Sr2Cu6Al3 (R-3c) | r2SCAN | permittivity at 633 nm (ε1) -9.3 | permittivity at 633 nm (ε2) 18
PbP2O6 (P2_1/c), neutral interstitial hydrogen (H_i), 72-atom cell | HSE06 | largest shift of a host atom 0.815 Å